Simulation summary

| formula | space group | system | method | surface electron affinity [eV] |
|---|---|---|---|---|
| (103) Cu2GaAlSe4 surface | I-42m | terminated by half a plane of Cu, with Se and Al beneath, from the bulk band edges | r²SCAN | 4.38 |
| (10-11) Y3InO6 surface | R-3 | terminated by half a plane of In, with YO beneath, from the bulk band edges | HSE | 1.33 |
| (100) CaPtO3 surface | Cmcm | CaPtO3-terminated, with CaPtO3 beneath, from the bulk band edges | r²SCAN | 3.13 |
| (001) LaTa3O9 surface | Pnma | terminated by 2 Ta, with O beneath, from the bulk band edges | HSE | 2.28 |
| (110) BaAs2Te2Se6 surface | P-1 | 8.6 Å thick film | HSEsol | 3.63 |
| (001) ordered Mg0.2Hg0.8S surface | I-4m2 | terminated by half a plane of Hg, with S, Hg, S, Hg, S and Hg beneath, from the bulk band edges | HSE | 5.01 |
| Ge3N4 | I-43d | (100) surface, ending in half a plane of N over Ge, from the bulk band edges | HSE | 3.32 |
| Cs2Zn(N3)4 | Pca21 | (100) surface, ending in half a plane of N over N, from the bulk band edges | r²SCAN | 1.60 |
| (33-1) Hg2CdS3 surface | Cc | Hg2CdS3-terminated, with Hg2CdS3 beneath, from the bulk band edges | r2SCAN+rVV10 | 5.64 |
| (010) ScPSe2S2 surface | P-1 | Se-terminated, with S beneath, from the bulk band edges | HSE | 4.61 |
| (001) Tl2Te3 surface | C2/c | terminated by half a plane of Te, with Te and Tl beneath, from the bulk band edges | HSE | 3.94 |
| BiScS3 | P21/m | (001) surface, ending in S over Bi, from the bulk band edges | HSE | 4.40 |
| (110) Mg2Ni3O8 surface | C2/m | O-terminated, with O and Mg beneath, from the bulk band edges | r2SCAN+U | 5.87 |
| (100) BaSbF5 surface | Pbcm | terminated by 2 F, with Sb beneath, from the bulk band edges | HSE | 1.78 |
| (100) Cs2PdS2 surface | Cmc2_1 | 7.4 Å thick film | HSE | 1.31 |
| (120) modified spinel Mg2SiO4 surface | - | terminated by 2 O (out of Mg4O8), with Si, Mg4O6 (out of Mg4O8) and Si beneath, from the bulk band edges | HSE | 1.32 |